Calculated properties

orthorhombic Ta3Nb2W (space group Cmmm) | PBEsol+DMFT | maximum dynamically screened moment of a d shell in the paramagnetic state 0.129 μ_B | max. d-shell μ_inst 1.734 μ_B | mass enhancement m*/m 1.049
tetragonal TaMn4Al3 (space group P4/mmm) | PBEsol+DMFT | maximum dynamically screened moment of a d shell in the paramagnetic state 2.578 μ_B | max. d-shell μ_inst 2.962 μ_B
orthorhombic MnCo2Ni5 (space group Fmm2) | PBEsol+DMFT | maximum dynamically screened moment of a d shell in the paramagnetic state 3.535 μ_B | max. d-shell μ_inst 3.694 μ_B
TiMoSi (space group Ima2) | PBEsol+DMFT | maximum dynamically screened moment of a d shell in the paramagnetic state 0.125 μ_B | max. d-shell μ_inst 1.764 μ_B | mass enhancement m*/m 1.136
monoclinic CrPd3Au (001) (space group C2/c), 4.5 Å film | PBEsol+DMFT (remark: not the ground state) | maximum dynamically screened moment of a d shell in the paramagnetic state 4.450 μ_B | max. d-shell μ_inst 4.520 μ_B
hexagonal MnCoGe (space group P63/mmc) | PBEsol+DMFT | maximum dynamically screened moment of a d shell in the paramagnetic state 2.752 μ_B | max. d-shell μ_inst 3.095 μ_B
L10 VIr (space group P4/mmm), -0.5% biaxial strain in the (100) plane | PBEsol+DMFT | maximum dynamically screened moment of a d shell in the paramagnetic state 0.292 μ_B | max. d-shell μ_inst 1.863 μ_B | mass enhancement m*/m 1.262
triclinic LiMnPO5 (space group P-1), germanium at the phosphorus position (Ge_P), 1 in 4 | PBEsol+DMFT | maximum dynamically screened moment of a d shell in the paramagnetic state 2.849 μ_B | max. d-shell μ_inst 3.072 μ_B
orthorhombic LaFeO3 (space group Imma) | PBEsol+DMFT | maximum dynamically screened moment of a d shell in the paramagnetic state 4.640 μ_B | max. d-shell μ_inst 4.672 μ_B
TiVSn2S8 (space group P2/m), sheet, 1 layer | PBEsol+DMFT | maximum dynamically screened moment of a d shell in the paramagnetic state 0.930 μ_B | max. d-shell μ_inst 1.858 μ_B | mass enhancement m*/m 1.793
orthorhombic Ru3NiAl6 (space group Amm2), neutral vacancy on the aluminum sublattice (V_Al) (site 2 of 6), 30-atom cell | PBEsol+DMFT | maximum dynamically screened moment of a d shell in the paramagnetic state 0.079 μ_B | max. d-shell μ_inst 1.381 μ_B
tetragonal Co4NiSi5 (space group P4/m), neutral nickel antisite on the silicon site (Ni_Si) (8-fold site), 30-atom cell | PBEsol+DMFT | maximum dynamically screened moment of a d shell in the paramagnetic state 0.203 μ_B | max. d-shell μ_inst 1.317 μ_B